Task: estimate the DFT (r2SCAN) result for VCrFeSi (space group #216).
Answer: average net Bader charge per V atom 0.89 e, average net Bader charge per Cr atom 0.18 e, average net Bader charge per Fe atom -0.55 e and average net Bader charge per Si atom -0.51 e